## Mo2P4O15 (P2_1/c)
r2SCAN+U shifted to the HSE06 gap results
long-wavelength refractive index: 1.75
ion-clamped dielectric constant: 3.05
refractive index at a wavelength of 589 nm: 1.78
long-wavelength birefringence: 0.100
birefringence at 589 nm: 0.111
Abbe number V_d: 28